DFT results

1. hexagonal Zr4InSnN2 (No. 187): r²SCAN volume of the conventional unit cell 139.0 Å³, number of atoms in the cell 8
2. tetragonal HfTaN (No. 129): r²SCAN cell volume 84.42 Å³, number of formula units Z 2, volume per atom 14.07 Å³
3. orthorhombic Zr2TiN4 (No. 62): r²SCAN volume of the conventional unit cell (Z = 4) 305.8 Å³
4. monoclinic In2Ga3AlN6 (No. 8): GFN1-xTB (tight binding) unit cell volume 339.7 Å³, number of atoms in the cell 24
5. Ti3Pt3GeSi2 (P-6): MACE-MPA-0 (machine-learned potential) unit cell volume 137.0 Å³, number of atoms in the cell 9, volume per atom 15.22 Å³
6. orthorhombic Cs2AgNbSe4 (No. 70): r2SCAN+rVV10 unit cell volume (64 atoms) 2205 Å³
7. tetragonal Ca2ScPd3 (No. 123): r²SCAN volume of the unit cell 121.7 Å³, number of atoms in the cell 6, volume per atom 20.29 Å³
8. C15 LaFe2 (Fd-3m): GGA-PBEsol unit-cell volume (24 atoms) 387.0 Å³